{"formula": "As1 Te1 Y1", "sg": "Pnma, orthorhombic", "xc": "HSE", "computed electronic band gap [eV]": 0.00}
{"formula": "Ge1 Rh2 Zr1", "sg": "Cmcm, orthorhombic", "xc": "r²SCAN", "L* value": 75, "color coordinate a*": -1, "CIELAB yellow-blue coordinate b*": 0.00, "colour coordinate C* (CIELAB)": 1}